Co2Al (P63/mmc), on the lattice of Pd2Al / DFT (LDA) / calculated band gap 0.00 eV
tetragonal MgCoSn4 (I4/mcm, no. 140) / DFT-r2SCAN / bulk modulus 64 GPa
tetragonal Mn7Ru (I4/mmm, no. 139) / DFT-PBEsol / net magnetic moment 0.12 μB/atom
monoclinic Rb3Cu2CoF9 (C2, no. 5) / r2SCAN+U / mean Bader charge (Rb) 0.90 e / mean Bader charge (Cu) 1.43 e / mean Bader charge (Co) 1.55 e / mean Bader charge (F) -0.79 e
monoclinic SrPdPtBi2 (P21/m, no. 11) / r2SCAN+rVV10 / absorption of a small sphere in water (400 to 700 nm) 23 μm²/μm³ / absorption of a small sphere in water (700 to 1350 nm) 6.7 μm²/μm³
monoclinic Na3CeSn2S6 (C2/m, no. 12) / DFT-r2SCAN / plasma frequency 1.43 eV / rms Fermi velocity 1.96 ×10⁵ m/s / resistivity times mean free path 57.2 ×10⁻¹⁶ Ω m² / lowest plasma frequency 0.53 eV / highest plasma frequency 1.71 eV / resistivity times mean free path along best axis 40.4 ×10⁻¹⁶ Ω m²
monoclinic As2Se2S (C2/m, no. 12), Se-on-As antisite (Se_As), 4i, frac. coords. 0.11 0 0.42, growth conditions minimizing the defect's E_form / r2SCAN+rVV10 with HSE06 band edges / formation energy with Fermi level at valence band top (charge +1) 0.30 eV / formation energy with Fermi level at valence band top (charge 0) 0.68 eV / formation energy with Fermi level at valence band top (charge -1) 1.16 eV / formation energy with Fermi level at valence band top (charge -2) 2.00 eV / formation energy with Fermi level at valence band top (charge -3) 2.54 eV
Th2O(PO4)2 (Cmce), F on O's site, site 4a at 0 0 0, in the growth that favours it most / r2SCAN with HSE06 band edges (remark: further charges may be stable) / formation energy with Fermi level in mid gap -0.18 eV